First-principles data

With DFT-r2SCAN, we obtain for CdZn3O4 (Cm) an average distance from the Cd site to its 4 nearest neighbors of 2.166 Å.